{"compound": "LuCo₄Si₂", "space_group": "#136", "method": "r²SCAN", "volume of the unit cell (Z = 2) [Å³]": 181.2}